Simulation summary

| compound | symmetry | method | remark | magnetic moment per formula unit [μB] |
|---|---|---|---|---|
| V3O4 | Fdd2 | r2SCAN+U | - | 0.00 |
| LiIrO3 | R3c | DFT-r2SCAN | - | 0.00 |
| Ba3InN | C2/m | r2SCANh | the magnetic order is undecided | 0.00 |
| Ca4LaBiTa2O12 | P21 | DFT-r2SCAN | - | 0.00 |
| FeRhPtCu | F-43m | DFT-r2SCAN | - | 4.4 |
| CrFe3Te4 | P-43m | DFT (LDA) | doubtful; another spin order may be lower | 7.10 |
| MnCo7 | Fm-3m | WC | - | 11.86 |
| Sr3As2S | P-62m | DFT-PBE | - | 0.00 |
| TlPF6 | R-3m | DFT-r2SCAN | - | 0.00 |
| La4FeSb2Se10 | Pbcm | DFT-PBEsol | in its own antiferromagnetic order | 0.00 |
| Fe5O(PO4)3 | P21/m | r2SCAN+U | - | 0.00 |
| La3Ni6Rh2Pt | R-3m | DFT-r2SCAN | - | 2.39 |